Computed values

crystal & symmetry & theory & volume of the unit cell [Å³] & number of formula units Z \\
\hline
Sn3S2Se & P-3m1 & PBEsol & 147.3 & 1 \\